* CsO3Cl [#160]: HSEsol calculated electronic band gap 7.23 eV